Calculated properties

## BaRhAl4Si2 (space group P4/mmm, tetragonal)
DFT (r2SCAN) results
mean atoms-in-molecules (AIM) charge on Ba: 1.12 e
mean atoms-in-molecules (AIM) charge on Rh: -4.17 e
mean atoms-in-molecules (AIM) charge on Al: 1.67 e
mean atoms-in-molecules (AIM) charge on Si: -1.82 e

## Dy3WO6(BO3) (space group P63)
DFT (r2SCAN) results
mean atoms-in-molecules (AIM) charge on Dy: 2.27 e
mean atoms-in-molecules (AIM) charge on W: 3.11 e
mean atoms-in-molecules (AIM) charge on B: 2.40 e
mean atoms-in-molecules (AIM) charge on O: -1.37 e

## LaCF (space group C2/m)
DFT (r2SCAN) results
mean atoms-in-molecules (AIM) charge on La: 1.94 e
mean atoms-in-molecules (AIM) charge on C: -1.09 e
mean atoms-in-molecules (AIM) charge on F: -0.85 e

## MgZr2C (space group P63/mmc)
DFT (r2SCAN) results
mean atoms-in-molecules (AIM) charge on Mg: 0.72 e
mean atoms-in-molecules (AIM) charge on Zr: 0.80 e
mean atoms-in-molecules (AIM) charge on C: -2.31 e

## Zr2Co (space group C2/m, monoclinic)
DFT (r2SCAN) results
mean atoms-in-molecules (AIM) charge on Zr: 0.88 e
mean atoms-in-molecules (AIM) charge on Co: -1.76 e

## PrOs4P12 (space group Im-3, cubic)
DFT (r2SCAN) results
mean atoms-in-molecules (AIM) charge on Pr: 1.80 e
mean atoms-in-molecules (AIM) charge on Os: 0.02 e
mean atoms-in-molecules (AIM) charge on P: -0.16 e

## Ba2Au5Ge (space group Imm2, orthorhombic)
DFT (r2SCAN) results
mean atoms-in-molecules (AIM) charge on Ba: 1.40 e
mean atoms-in-molecules (AIM) charge on Au: -0.62 e
mean atoms-in-molecules (AIM) charge on Ge: 0.33 e

## RaTc2P2 (space group I4/mmm, tetragonal)
DFT (r2SCAN) results
mean atoms-in-molecules (AIM) charge on Ra: 1.35 e
mean atoms-in-molecules (AIM) charge on Tc: 0.24 e
mean atoms-in-molecules (AIM) charge on P: -0.92 e

## YCo4B (space group P6/mmm, hexagonal)
DFT (r2SCAN) results
mean atoms-in-molecules (AIM) charge on Y: 1.67 e
mean atoms-in-molecules (AIM) charge on Co: -0.29 e
mean atoms-in-molecules (AIM) charge on B: -0.52 e

## SrAgCoF6 (space group P42nm)
r²SCAN+U results
mean atoms-in-molecules (AIM) charge on Ag: 0.83 e
mean atoms-in-molecules (AIM) charge on Sr: 1.74 e
mean atoms-in-molecules (AIM) charge on Co: 1.99 e
mean atoms-in-molecules (AIM) charge on F: -0.76 e

## Ag5Au (space group P-62m, hexagonal)
DFT (r2SCAN) results
mean atoms-in-molecules (AIM) charge on Ag: 0.07 e
mean atoms-in-molecules (AIM) charge on Au: -0.37 e

## Sc6CoRh2 (space group Fmmm, orthorhombic)
DFT (r2SCAN) results
mean atoms-in-molecules (AIM) charge on Sc: 1.15 e
mean atoms-in-molecules (AIM) charge on Co: -1.94 e
mean atoms-in-molecules (AIM) charge on Rh: -2.48 e

## CaSn7 (space group Fm-3m, cubic)
DFT (r2SCAN) results
mean atoms-in-molecules (AIM) charge on Ca: 1.33 e
mean atoms-in-molecules (AIM) charge on Sn: -0.19 e

## SrUO2(SeO3)2 (space group P-1, triclinic)
DFT (r2SCAN) results
mean atoms-in-molecules (AIM) charge on Sr: 1.69 e
mean atoms-in-molecules (AIM) charge on U: 3.08 e
mean atoms-in-molecules (AIM) charge on Se: 2.09 e
mean atoms-in-molecules (AIM) charge on O: -1.12 e

## ScMo (space group P4/nmm)
DFT (r2SCAN) results
mean atoms-in-molecules (AIM) charge on Sc: 1.16 e
mean atoms-in-molecules (AIM) charge on Mo: -1.16 e

## Ti6InBi (space group Amm2)
DFT (r2SCAN) results
mean atoms-in-molecules (AIM) charge on Ti: 0.52 e
mean atoms-in-molecules (AIM) charge on In: -1.52 e
mean atoms-in-molecules (AIM) charge on Bi: -1.62 e

## C9H4Ag2N2O3 (space group C2/c, monoclinic)
r²SCAN+rVV10 results
mean atoms-in-molecules (AIM) charge on Ag: 0.60 e
mean atoms-in-molecules (AIM) charge on C: 0.06 e
mean atoms-in-molecules (AIM) charge on O: -0.57 e
mean atoms-in-molecules (AIM) charge on N: -0.22 e

## LaNi2Zn9 (space group I41/amd)
DFT (r2SCAN) results
mean atoms-in-molecules (AIM) charge on La: 1.47 e
mean atoms-in-molecules (AIM) charge on Ni: -0.47 e
mean atoms-in-molecules (AIM) charge on Zn: -0.06 e

## NiRh4Zn3 (space group Pmmm, orthorhombic)
DFT (r2SCAN) results
mean atoms-in-molecules (AIM) charge on Ni: 0.27 e
mean atoms-in-molecules (AIM) charge on Rh: -0.42 e
mean atoms-in-molecules (AIM) charge on Zn: 0.46 e

## Na4UMo4O16 (space group I4_1/a, tetragonal)
r²SCAN+U results
mean atoms-in-molecules (AIM) charge on Na: 0.90 e
mean atoms-in-molecules (AIM) charge on U: 2.77 e
mean atoms-in-molecules (AIM) charge on Mo: 2.77 e
mean atoms-in-molecules (AIM) charge on O: -1.09 e

## Fe2Co (space group Cmcm)
DFT (r2SCAN) results
mean atoms-in-molecules (AIM) charge on Fe: 0.13 e
mean atoms-in-molecules (AIM) charge on Co: -0.26 e

## La2Rh2H5 (space group Imma, orthorhombic)
DFT (r2SCAN) results
mean atoms-in-molecules (AIM) charge on La: 1.63 e
mean atoms-in-molecules (AIM) charge on Rh: -0.66 e
mean atoms-in-molecules (AIM) charge on H: -0.39 e

## CaCuBN (space group P4/nmm)
DFT (r2SCAN) results
mean atoms-in-molecules (AIM) charge on Ca: 1.47 e
mean atoms-in-molecules (AIM) charge on Cu: -0.01 e
mean atoms-in-molecules (AIM) charge on B: 0.66 e
mean atoms-in-molecules (AIM) charge on N: -2.12 e

## Fe8O9 (space group P-1)
r²SCAN+U results
mean atoms-in-molecules (AIM) charge on Fe: 1.55 e
mean atoms-in-molecules (AIM) charge on O: -1.37 e

## La3Pd2Sn4 (space group C2/m, monoclinic)
DFT (r2SCAN) results
mean atoms-in-molecules (AIM) charge on La: 1.45 e
mean atoms-in-molecules (AIM) charge on Pd: -0.85 e
mean atoms-in-molecules (AIM) charge on Sn: -0.66 e

## CePtAl4Ge2 (space group R-3m, rhombohedral)
DFT (r2SCAN) results
mean atoms-in-molecules (AIM) charge on Ce: 1.49 e
mean atoms-in-molecules (AIM) charge on Pt: -4.45 e
mean atoms-in-molecules (AIM) charge on Al: 1.87 e
mean atoms-in-molecules (AIM) charge on Ge: -2.26 e

## KAuO2 (space group Cmcm)
DFT (r2SCAN) results
mean atoms-in-molecules (AIM) charge on K: 0.86 e
mean atoms-in-molecules (AIM) charge on Au: 1.08 e
mean atoms-in-molecules (AIM) charge on O: -0.97 e

## K2AcPu3O12 (space group C2/m, monoclinic)
r²SCAN+U results
mean atoms-in-molecules (AIM) charge on K: 0.91 e
mean atoms-in-molecules (AIM) charge on Ac: 2.36 e
mean atoms-in-molecules (AIM) charge on Pu: 2.72 e
mean atoms-in-molecules (AIM) charge on O: -1.03 e

## Ba7B4S13 (space group C2/c)
r²SCAN+rVV10 results
mean atoms-in-molecules (AIM) charge on Ba: 1.50 e
mean atoms-in-molecules (AIM) charge on B: 1.72 e
mean atoms-in-molecules (AIM) charge on S: -1.34 e

## RbBaNpS4 (space group I4mm, tetragonal)
r²SCAN+rVV10 results
mean atoms-in-molecules (AIM) charge on Rb: 0.83 e
mean atoms-in-molecules (AIM) charge on Ba: 1.55 e
mean atoms-in-molecules (AIM) charge on Np: 2.01 e
mean atoms-in-molecules (AIM) charge on S: -1.10 e

## Cr2CoRh9 (space group P4/mmm, tetragonal)
DFT (r2SCAN) results
mean atoms-in-molecules (AIM) charge on Cr: 1.03 e
mean atoms-in-molecules (AIM) charge on Co: 0.49 e
mean atoms-in-molecules (AIM) charge on Rh: -0.28 e

## SrAgSi (space group I-4m2, tetragonal)
DFT (r2SCAN) results
mean atoms-in-molecules (AIM) charge on Sr: 1.41 e
mean atoms-in-molecules (AIM) charge on Ag: -0.73 e
mean atoms-in-molecules (AIM) charge on Si: -0.68 e